Calculated properties

Crystal & Symmetry & Functional & Spectral position of the reflectivity minimum [nm] & R$_{min}$ at the reflectivity dip [%] \\
\hline
Mg$_{6}$Zn$_{5}$Ga & Cmmm & r²SCAN & 510 & 70 \\